Simulation summary

compound; space group; system; theory; volume [Å³/atom]
GeSi5; Imm2; at 6 GPa; PET-OMAD-S (machine-learned potential); 19.2